First-principles data

compound	symmetry	case	theory	result
Pb0.255Mg0.745S	Fm-3m	randomly mixed alloy	r2SCAN+rVV10	average lead–sulfur nearest-neighbour (NN) separation 2.86 Å; average magnesium–sulfur nearest-neighbour (NN) separation 2.66 Å
Ag0.233Cu0.767GaO2	R-3m	randomly mixed alloy	r2SCAN meta-GGA	average silver–oxygen nearest-neighbour (NN) separation 2.04 Å; average copper–oxygen nearest-neighbour (NN) separation 1.87 Å
Ni0.875Zn0.125O	Fm-3m	randomly mixed alloy	r2SCAN+U	average nickel–oxygen nearest-neighbour (NN) separation 2.09 Å; average zinc–oxygen nearest-neighbour (NN) separation 2.11 Å